We ran DFT (r2SCAN) on tetragonal Ni4GeSi (space group P4/mmm) and found that its lowest optical phonon frequency at Γ (imaginary shown as negative) is 146.8 cm⁻¹.
When cubic TiCo7 (space group Fm-3m) (-2.25% biaxial strain in the (001) plane, other dimensions held) is calculated with MEAM (force field), the ΔE vs. the undeformed cell is 15.24 meV/atom and the mean biaxial stress (tension positive) is -9.995 GPa.
We ran r²SCAN+U on NiW3(PO4)6 (space group P1) and found that its elastic constant C11 is 127 GPa, its elastic constant C12 is 20.5 GPa, its elastic constant C13 is 45.7 GPa, its elastic constant C22 is 121 GPa, its elastic constant C23 is 43.3 GPa and its elastic constant C33 is 77.6 GPa.
When the 193Ir Mössbauer spectrum of Ir2Cu3 (space group R-3m) is calculated with DFT (r2SCAN), the isomer shift (IS) at the Ir site relative to Ir metal is 0.25 mm/s.
We ran r²SCAN+rVV10 with HSE06 band edges on P4/mmm Ba2Nb5O9(001)/P-3m1 CaZn2P2(0001) (remark: this method failed a lab check: a barrier's change between two metals on one substrate) and found that its n-SBH is 0.36 eV and its p-SBH is 1.14 eV.
We ran DFT (PBEsol) on substitutional Au on the Rh site (Au(Rh)) in cubic Zr6RhSn (space group Pm-3) (1 in 4) and found that its electronic density of states near the Fermi level (within about 0.4 eV) is 1.032 states/eV per atom.
We ran r²SCAN+SOC on hole-type charge carriers in spinel Y2ZnS4 (remark: The undoped crystal's own electrons and holes change the coefficient by 10 μV/K or more up to 10¹⁸ per cm³ at 900 K, and the second set's often at heavier doping and lower temperature too. Those values hang on the gap, and on giving electrons and holes the same relaxation time. r2SCAN usually makes a gap too narrow. HSE06 gives these bands a gap of 1.61 eV) and found that its thermopower S with 1e+18 carriers/cm³ at 600 K is 675 μV/K, its thermopower S with 1e+19 carriers/cm³ at 600 K is 477 μV/K, its thermopower S with 1e+20 carriers/cm³ at 600 K is 285 μV/K and its thermopower S with 1e+21 carriers/cm³ at 600 K is 121 μV/K.
When hexagonal BeO (space group P6_3/m) (at 600 K) is calculated with DFT (r2SCAN), the percentage ratio of third-order to harmonic forces under classical thermal sampling is 18, the percent of heat-carrying phonon scattering due to four-phonon processes is 8 and the Wigner coherence term as a percentage of total κ_L is 3.
When orthorhombic Sb2SeS2 (space group Pnma) is calculated with HSE06+SOC, the undoped Seebeck coefficient at 600 K in the density-of-states scattering model is 490 μV/K and the undoped Seebeck coefficient at 900 K in the density-of-states scattering model is 286 μV/K.
When tetragonal PmDyV2O8 (space group I-4m2) is calculated with DFT (r2SCAN), the formation energy is -3.29 eV/atom.
We ran DFT (r2SCAN) on Y4PtAl3 (space group Pmm2) and found that its formation energy is -0.69 eV/atom.
When hexagonal TlGe3TaO9 (space group P-6c2) is calculated with DFT (r2SCAN), the refractive index n_⊥ for polarisation normal to c is 1.831 and the refractive index for polarisation parallel to the c-axis is 1.852.